First-principles data

Al₂Ga₃P₄Sb in Cm by DFT (PBEsol) → cell volume 436.4 Å³, number of formula units Z 2, volume per atom 21.82 Å³
ordered Cd₀.₅Hg₀.₅Te in P4̄m2 by PET-OMAD-S (machine-learned potential) → unit cell volume (4 atoms) 137.8 Å³
Eu₄N₂HCl in R3̄m by DFT (r2SCAN) → unit cell volume (hexagonal axes) 458.2 Å³, number of formula units Z 3
FeCsO₂ in P4₂/ncm by r²SCAN+U → volume of the unit cell 963.4 Å³, number of formula units Z 12
Zn₂Au₄MnLi in P4/mmm by PET-OMat-S (machine-learned potential) (remark: not the ground state) → volume of the unit cell 127.7 Å³, number of formula units Z 1
BeNi₄As in P2₁/m by DFT (PBE) → unit-cell volume (Z = 2) 131.5 Å³, volume per atom 10.96 Å³
BiSbTe₂S in P2/m by DFT (LDA) → volume of the unit cell (Z = 2) 293.5 Å³
VGa₂₆N₂₇ in Fm3̄m by r²SCANh → unit cell volume 2007 Å³, number of atoms in the cell 216
TlCoFe2Te3 in P21/m by DFT (r2SCAN) → cell volume V 330.7 Å³, number of formula units Z 2
Ga₃₁NiSb₂₄As₈ in Cm by r²SCAN+rVV10 → conventional cell volume 3415 Å³, number of atoms in the cell 128
CsSnF5 in P4/mmm by PBE0 → unit-cell volume 151.6 Å³, number of atoms in the cell 7
Sc2Ag2C in R-3m by DFT (PBEsol) → cell volume V (hexagonal axes) 251.1 Å³, number of formula units Z 3